First-principles data

SiGeS₂Se₂ [P2₁] by LDA -> unit cell volume 286.4 Å³, number of formula units Z 2, volume per atom 23.86 Å³
Sr2In2Al2Te5Se3 [P1] by r²SCAN -> conventional cell volume 466.5 Å³, number of formula units Z 1